Calculated properties

PBEsol gives TiCu [P-6m2] a DOS near EF (about ±0.2 eV) of 1.078 states/eV per atom and a ⟨vF⟩ of 2.862 10⁵ m/s. PBE predicts that ZrNbMoC2 [R3m] has a DOS near EF (about ±0.2 eV) of 0.298 states/eV per atom. PBE+D3(BJ)+SOC gives a sheet of GaCBr (two layers, parallel, Br over Ga) (remark: doubtful) a DOS near EF (about ±0.2 eV) of 0.135 states/eV per atom. LDA (VWN) predicts that LuB2 [P6/mmm] (lattice fixed to that of MgB2) has a DOS near EF (about ±0.2 eV) of 0.289 states/eV per atom and a ⟨vF⟩ of 6.917 10⁵ m/s.